Calculated properties

[DFT-LDA] face-centered cubic iridium: conventional cell volume (4 atoms) = 55.35 Å³
[r²SCAN+U] Sr2La2Cr3MoO12 (C2/m): volume of the unit cell = 476.8 Å³, number of formula units Z = 2
[r2SCAN meta-GGA] Al(TeO₃)F (No. 14): unit cell volume = 292.1 Å³, number of formula units Z = 4, volume per atom = 12.17 Å³
[r²SCAN+rVV10] Na₈Li₂₅F₃₃ (No. 139): unit cell volume = 1195 Å³, number of atoms in the cell = 132